First-principles data

With r2SCAN with HSE06 band edges, we obtain for monoclinic calcium thiocyanate [C2/c] a depth of the n-type pinning level below E_C of 1.81 eV.

With DFT-r2SCAN, we obtain for tetragonal NdTbCu2O2Te2 [P4mm] (remark: 4f levels left out) a hull distance of 36 meV atom⁻¹, a volumetric mass density of 7.73 g/cc and a spin-orbit-corrected formation energy per atom of -1.998 eV atom⁻¹.

With DFT-r2SCAN, we obtain for rock-salt HgSe [Fm-3m] a density of states at the Fermi level with spin-orbit coupling of 0.58 per eV per atom.

With r2SCAN+SOC, we obtain for holes in orthorhombic MgB12C2 a maximum power factor divided by relaxation time at 300 K of 23 ×10¹⁰ W/(m K² s), a maximum power factor divided by relaxation time at 600 K of 56 ×10¹⁰ W/(m K² s) and a maximum power factor divided by relaxation time at 900 K of 81 ×10¹⁰ W/(m K² s).

Calculations on NbSeBr3 [P2/c] with HSE06+SOC yield an intrinsic conductivity normalised by the relaxation time τ at 900 K of 0.00017 ×10¹⁸ per Ω m s.

With DFT-r2SCAN, we obtain for FeCuSn4 [I4/mcm] a volume dependence of the magnetic moment, ∂ln m/∂ln V of 1.79 and a bulk modulus B of 71.5 GPa.

With DFT-PBEsol, we obtain for Ni2MnTaO6 [R3] a formation enthalpy of -1.66 eV atom⁻¹.

With DFT-HSE06, we obtain for monoclinic KLiSrBr4 [P2_1/m] a calculated smallest valence-to-conduction band separation at the same k-point of 5.36 eV and a calculated E_gap with SO coupling of 5.29 eV.

With DFT-HSE06, we obtain for monoclinic RbTl2NpCl8 [P2/m] a calculated electronic band gap of 0.23 eV.

Calculations on conduction electrons in tetragonal lanthanum oxytelluride [I4/mmm] with r2SCAN+SOC yield a thermopower at 600 K for a doping level of 1e+18 cm⁻³ of -792 μV K⁻¹, a thermopower at 600 K for a doping level of 1e+19 cm⁻³ of -593 μV K⁻¹, a thermopower at 600 K for a doping level of 1e+20 cm⁻³ of -396 μV K⁻¹ and a thermopower at 600 K for a doping level of 1e+21 cm⁻³ of -202 μV K⁻¹.

Calculations on cubic Hf3Ru4Bi [Im-3m] with r2SCAN+rVV10 (remark: the magnetic order is undecided) yield a largest site-resolved magnetic moment of 0.22 μ_B, a magnetic polarization J of 0.06 T, a spin polarization ratio at the Fermi energy (absolute value) of 32 % and an energy change from FM to the most stable non-FM ordering of 2 meV per magnetic atom.

With r2SCAN+SOC, we obtain for monoclinic C14H13N3O3S [P2_1] a VB spin splitting of 1 meV and a conduction-band spin splitting of 0.00 meV.